- Ge4SeS3 in P-1, No. 2, antisite Se on the Ge sublattice, lattice site 2i, frac. coords [0.24, 0.86, 0.37]: HSE06 hybrid DFT transition level ε(-2/0) measured from the VBM 0.86 eV, transition level ε(-2/0) measured down from the CBM 0.78 eV
- zinc-blende InP in F-43m, C on P's site next to a vacancy of In: HSE06 hybrid DFT (remark: C_P–v_In(+3) can rearrange into a lower defect; C_P–v_In(+1) can rearrange into a lower defect; C_P–v_In can rearrange into a lower defect) transition level ε(+1/+3) measured from the VBM 0.15 eV, transition level ε(+1/+3) measured down from the CBM 1.20 eV
- OII-HfO2, substitutional Nb impurity at the Hf site: r2SCAN with HSE06 band edges (remark: further charges may be stable) transition level ε(-1/0) measured from the VBM 4.08 eV
- non-crystalline Zr0.1818Al0.1818O0.6364, substitutional H impurity at the O site, average over sites: r2SCAN meta-GGA (remark: the same calculation in HSE06 failed its lab check; a learned potential made the glass) transition level ε(0/+1) measured from the VBM 3.63 eV, transition level ε(-1/0) measured from the VBM 3.76 eV, transition level ε(-1/+1) measured from the VBM 3.69 eV
- NaBS2O8 in P2/c, No. 13, substitutional F impurity at the O site, 4g (0.16, 0.15, 0.99): r2SCAN with HSE06 band edges transition level ε(-1/0) measured from the VBM 4.67 eV, transition level ε(-1/0) measured down from the CBM 3.57 eV
- Sr3ZnPdO6 in R-3c, N on O's site: r2SCAN with HSE06 band edges transition level ε(+1/+2) measured from the VBM 0.70 eV, transition level ε(+1/+2) measured down from the CBM 3.12 eV, transition level ε(0/+1) measured from the VBM 1.12 eV, transition level ε(0/+1) measured down from the CBM 2.70 eV, transition level ε(-1/0) measured from the VBM 2.15 eV, transition level ε(-1/0) measured down from the CBM 1.67 eV
- baddeleyite (ZrO2), pair made of a substitutional Y impurity at the Zr site and a substitutional Ca impurity at the Zr site: HSE06 hybrid DFT (remark: the host may rearrange around Ca_Zr–Y_Zr(-1)) transition level ε(-3/-1) measured from the VBM 1.62 eV, transition level ε(-3/-1) measured down from the CBM 3.59 eV
- Al6Ge5 in R-3c, No. 167, Ge vacancy, Wyckoff position 18e at (0.35, 0, 0.25): r2SCAN with HSE06 band edges transition level ε(-1/0) measured from the VBM 0.37 eV, transition level ε(-1/0) measured down from the CBM 0.46 eV, transition level ε(-2/-1) measured from the VBM 0.49 eV, transition level ε(-2/-1) measured down from the CBM 0.33 eV, transition level ε(-3/-2) measured from the VBM 0.65 eV, transition level ε(-3/-2) measured down from the CBM 0.18 eV
- ScVTe2O8 in P21/c, Mo on V's site: r2SCAN+rVV10 with HSE06 band edges transition level ε(0/+1) measured from the VBM 3.10 eV, transition level ε(0/+1) measured down from the CBM 0.89 eV
- MgCdGe2As4 in I-4, No. 82, substitutional Al impurity at the Mg site: HSE06 hybrid DFT (remark: further charges may be stable) transition level ε(0/+1) measured from the VBM 1.11 eV, transition level ε(0/+1) measured down from the CBM 0.00 eV
- Mg2Al4Si5O18 in Cccm, No. 66, O vacancy, 16m site at (0.08, 0.06, 0.15): DD-RSH-CAM transition level ε(0/+2) measured from the VBM 5.45 eV, transition level ε(0/+2) measured down from the CBM 4.43 eV, transition level ε(-1/0) measured from the VBM 9.32 eV, transition level ε(-1/0) measured down from the CBM 0.57 eV
- spinel ZnSc2S4, Zn vacancy: HSE06 hybrid DFT transition level ε(-2/+2) measured from the VBM 0.50 eV, transition level ε(-2/+2) measured down from the CBM 1.07 eV
- Ti2FePtSb2 in I-42d, No. 122, substitutional Ge impurity at the Sb site: r2SCAN with HSE06 band edges transition level ε(-1/0) measured from the VBM 0.15 eV, transition level ε(-1/0) measured down from the CBM 1.44 eV
- BaGa2Se4 in Cccm, No. 66, Se vacancy, 8l site at (0.24, 0.91, 0): HSE06 hybrid DFT transition level ε(-2/-1) measured from the VBM 2.81 eV, transition level ε(-2/-1) measured down from the CBM 0.00 eV
- Cu2HfTe2S in C2/m, No. 12, substitutional Al impurity at the Hf site: HSE06 hybrid DFT transition level ε(-1/0) measured from the VBM 0.02 eV, transition level ε(-1/0) measured down from the CBM 0.38 eV
- GeSiS4 in I-4, No. 82, interstitial Ge: HSE06 hybrid DFT transition level ε(0/+2) measured from the VBM 1.99 eV, transition level ε(0/+2) measured down from the CBM 1.59 eV, transition level ε(-2/0) measured from the VBM 2.81 eV, transition level ε(-2/0) measured down from the CBM 0.76 eV
- Ti2RhIrAs2 in Pm, No. 6, substitutional Se impurity at the As site, 1a (0.37, 0, 0.12): r2SCAN with HSE06 band edges (remark: further charges may be stable) transition level ε(0/+1) measured from the VBM 1.71 eV, transition level ε(0/+1) measured down from the CBM 0.01 eV
- Zr2N2Se in P63/mmc, interstitial Zr: HSE06 hybrid DFT transition level ε(+3/+4) measured from the VBM 0.43 eV, transition level ε(+3/+4) measured down from the CBM 0.72 eV, transition level ε(+2/+3) measured from the VBM 0.81 eV, transition level ε(+2/+3) measured down from the CBM 0.34 eV
- 2H-WSe2, substitutional Cu impurity at the W site: DD-RSH-CAM transition level ε(-1/0) measured from the VBM 0.60 eV, transition level ε(-1/0) measured down from the CBM 0.92 eV, transition level ε(-2/-1) measured from the VBM 1.10 eV, transition level ε(-2/-1) measured down from the CBM 0.42 eV
- Hf2ON2 in P1, No. 1, antisite N on the O sublattice, 1a (0.24, 0.78, 0.74): DD-RSH-CAM (remark: further charges may be stable) transition level ε(-1/0) measured from the VBM 0.62 eV, transition level ε(-1/0) measured down from the CBM 2.92 eV
- Ba2Si5N8 in Pmn21, No. 31, substitutional K impurity at the Ba site, 2a (0, 0.14, 0.37): r2SCAN with HSE06 band edges (remark: further charges may be stable) transition level ε(-1/0) measured from the VBM 0.88 eV, transition level ε(-1/0) measured down from the CBM 3.25 eV
- orthorhombic Ta3N5, substitutional Fe impurity at the Ta site, 8f (0, 0.13, 0.56): r2SCAN with HSE06 band edges (remark: further charges may be stable) transition level ε(-3/-2) measured from the VBM 2.23 eV, transition level ε(-3/-2) measured down from the CBM 0.01 eV
- amorphous Si3N4, Lu on Si's site, mean over sites: r2SCAN meta-GGA (remark: the same calculation in HSE06 failed its lab check in oxides; a learned potential made the glass) transition level ε(-1/0) measured from the VBM 0.17 eV
- MgCd2Se2S in Cmc21, No. 36, substitutional In impurity at the Cd site: HSE06 hybrid DFT (remark: further charges may be stable) transition level ε(0/+1) measured from the VBM 2.43 eV, transition level ε(0/+1) measured down from the CBM 0.04 eV